Computed values

Calculations on rhombohedral ZnAlSbS [R3m] with r2SCAN+rVV10 yield an atomic volume of 24.4 A^3/atom.